Crystal & Space group & Theory & Result \\
\hline
CsRbH2Br3Cl & C2, no. 5 & DFT-PBEsol & unit cell volume (16 atoms) 495.3 Å³ \\
HgBeSe2 & I-42d, no. 122 & DFT-r2SCAN & unit cell volume 357.8 Å³; number of atoms in the cell 16 \\